Simulation summary

crystal & symmetry & method & unit cell volume [Å³] & number of formula units Z & volume per atom [Å³] \\
\hline
B$_4$PN$_3$ & Imm2 & rev-vdW-DF2 & 172.3 & 2 & 10.77 \\